DFT results

crystal	space group	system	theory	remark	result
PbBeZn2Te4	P3m1	-	HSE06	-	unit cell dimension a 4.267 angstrom; c lattice constant 15.60 angstrom; crystal density 5.789 g/cm^3; average nearest-neighbor distance 2.634 angstrom
Al$_{2}$Sc	P6$_{3}$/mmc	-	r²SCAN	-	number of electrons in occupied 3d states per Sc atom 1.9; occupied Sc 3d band center relative to the Fermi level -1.43 eV; number of electrons in occupied 3p states per Al atom 2.4; occupied Al 3p band center relative to the Fermi level -3.43 eV
ordered GeTe$_{0.5}$Se$_{0.5}$	Pmc2$_{1}$	conduction-band electrons	HSE06 with spin–orbit coupling	-	peak τ-scaled power factor σS²/τ at 600 K under the constraint abs(S) ≥ 100 μV K⁻¹ 20 ×10¹⁰ W/(m K² s)
RhMnTe	F$\bar{4}$3m	-	r²SCAN	-	net magnetization 0.83 T; P(E$_{F}$) 65 %
Zn$_{2}$Sr$_{2}$O$_{2}$TeSe	P3m1	-	r²SCAN	signs depend on the cell's orientation	piezoelectric matrix element d$_{15}$ (strain-charge form) -13.9 pC/N; piezoelectric matrix element d$_{22}$ (strain-charge form) 1.0 pC/N; piezoelectric matrix element d$_{31}$ (strain-charge form) -2.6 pC/N; piezoelectric matrix element d$_{33}$ (strain-charge form) 3.1 pC/N
Rb2Pd3P2	C2	-	r²SCAN+rVV10	-	Bader volume averaged over Rb sites 28.6 Å³; Bader volume averaged over Pd sites 23.0 Å³; Bader volume averaged over P sites 24.9 Å³
SnKCs$_{2}$Br$_{6}$	I4/m	-	r²SCAN+rVV10 shifted to the HSE06 gap	-	n$_{∞}$ 2.01; ion-clamped dielectric constant 4.03; n at 589 nm 1.89; double refraction at long wavelengths 0.135; optical anisotropy Δn (589 nm) 0.041; direct absorption onset at α = 1 μm⁻¹ 0.87 eV
Ba8AgP5	P2221	temperature: 300	Boltzmann equation in r²SCAN+rVV10	-	direction-averaged lattice thermal conductivity κ$_{L}$ at 300 K from dispersion-corrected r2SCAN 0.96 W/(m K); lowest principal lattice thermal conductivity at 300 K from the phonon Boltzmann equation with r2SCAN force constants 0.92 W/(m K); κ$_{L}$,max/κ$_{L}$,min at 300 K (r2SCAN, BTE) 1.07; average phonon linewidth-to-frequency ratio at 300 K from the Boltzmann transport equation with r2SCAN 3.20 %; off-diagonal share of the lattice thermal conductivity at 300 K from r2SCAN Boltzmann transport 21.00 %